Compound	Space group	System	Functional	Calculated band gap Eg [eV]
SrCuCrF7	Imma	-	hybrid DFT (HSE06)	4.25
Li2NiCuH6	Fm-3m, cubic	-	DFT (r2SCAN)	0.00
NaCuO	I4/mmm	-	hybrid DFT (HSE06)	2.64
ordered KSn0.5Ge0.5Sb	P3m1, trigonal	1 + 1 superlattice	GW (G0W0 from PBE)	0.25